DFT results

According to HSE06, MgHg3STe3 (Pm) has an orientationally averaged effective hole mass (harmonic average) of 0.295 mₑ.